| Compound | Space group | Case | Theory | Result |
|---|---|---|---|---|
| Al5Rh | I4/mcm | - | r²SCAN | avg. Bader vol. (Rh) 36.7 Å3; avg. Bader vol. (Al) 12.4 Å3 |
| Ca12Be17O29 | F-43m | at 300 K | r²SCAN | lattice contribution to the thermal conductivity 5.0 W m-1 K-1; lattice contribution to thermal conductivity in the isotopically pure limit 5.1 W m-1 K-1; lattice thermal conductivity at a grain size of 100 nm 3.3 W m-1 K-1; lattice contribution to the thermal diffusivity 2.1 mm²/s; isochoric heat capacity Cv 2.32 MJ/(m³ K); heat-capacity-weighted relative anharmonic linewidth (% of phonon frequency) 1.7 |
| Y2NiIrGa4 | Amm2 | - | r²SCAN | 4d orbital population per Y atom (occupied states) 2.1; yttrium 4d band centre (filled states only, Fermi level at zero) -2.55 eV; 3d orbital population per Ni atom (occupied states) 8.8; nickel 3d band centre (filled states only, Fermi level at zero) -1.84 eV; 5d orbital population per Ir atom (occupied states) 8.0; iridium 5d band centre (filled states only, Fermi level at zero) -2.78 eV |
| cryolite-type YK3F6 | P2_1/c | - | r²SCAN | splitting of the top two valence bands 0.00 eV |